Computed values

DFT (r2SCAN) gives ZrNbAu$_{2}$Ge$_{4}$ [P4mm] a plasma frequency of 3.03 eV, a rms Fermi velocity of 4.94 ×10⁵ m/s, a resistivity times mean free path of 28.1 ×10⁻¹⁶ Ω m², a lowest plasma frequency of 2.21 eV, a highest plasma frequency of 3.37 eV and a resistivity times mean free path along best axis of 23.0 ×10⁻¹⁶ Ω m².

DFT (r2SCAN) predicts that YFeSi3 [I4mm] has a plasma frequency of 3.67 eV, a rms Fermi velocity of 4.63 ×10⁵ m/s, a resistivity times mean free path of 17.4 ×10⁻¹⁶ Ω m², a lowest plasma frequency of 3.32 eV, a highest plasma frequency of 4.29 eV and a resistivity times mean free path along best axis of 12.6 ×10⁻¹⁶ Ω m².

DFT (r2SCAN) gives Ba3RhIn3 [C2/m] a plasma frequency of 2.52 eV, a rms Fermi velocity of 3.89 ×10⁵ m/s, a resistivity times mean free path of 31.5 ×10⁻¹⁶ Ω m², a lowest plasma frequency of 1.44 eV, a highest plasma frequency of 3.74 eV and a resistivity times mean free path along best axis of 15.0 ×10⁻¹⁶ Ω m².

DFT (r2SCAN) predicts that CeNi$_{2}$Zn [P6$_{3}$/mmc] has a plasma frequency of 1.86 eV, a rms Fermi velocity of 1.39 ×10⁵ m/s, a resistivity times mean free path of 23.7 ×10⁻¹⁶ Ω m², a lowest plasma frequency of 1.59 eV, a highest plasma frequency of 1.98 eV and a resistivity times mean free path along best axis of 21.3 ×10⁻¹⁶ Ω m².

DFT (r2SCAN) gives Mg$_{3}$AgIn [Pm$\bar{3}$m] a plasma frequency of 5.87 eV, a rms Fermi velocity of 9.69 ×10⁵ m/s and a resistivity times mean free path of 14.5 ×10⁻¹⁶ Ω m².

DFT (r2SCAN) gives Y$_{2}$Ru$_{5}$SnB$_{2}$ [P4/mbm] a plasma frequency of 3.41 eV, a rms Fermi velocity of 2.87 ×10⁵ m/s, a resistivity times mean free path of 14.8 ×10⁻¹⁶ Ω m², a lowest plasma frequency of 2.58 eV, a highest plasma frequency of 4.65 eV and a resistivity times mean free path along best axis of 9.52 ×10⁻¹⁶ Ω m².

DFT (r2SCAN) gives Sc$_{6}$CrS$_{8}$ [I4/mmm] a plasma frequency of 4.29 eV, a rms Fermi velocity of 6.71 ×10⁵ m/s, a resistivity times mean free path of 18.9 ×10⁻¹⁶ Ω m², a lowest plasma frequency of 4.26 eV, a highest plasma frequency of 4.30 eV and a resistivity times mean free path along best axis of 18.8 ×10⁻¹⁶ Ω m².

DFT (r2SCAN) gives BaCu$_{2}$BSe$_{4}$ [I$\bar{4}$2m] a plasma frequency of 2.13 eV, a rms Fermi velocity of 2.35 ×10⁵ m/s, a resistivity times mean free path of 28.2 ×10⁻¹⁶ Ω m², a lowest plasma frequency of 2.03 eV, a highest plasma frequency of 2.18 eV and a resistivity times mean free path along best axis of 27.1 ×10⁻¹⁶ Ω m².